Computed values

Compound, Symmetry, Functional, Cell volume [Å³], Number of formula units Z
4H-SiC, P63mc, r2SCAN, 82.52, 4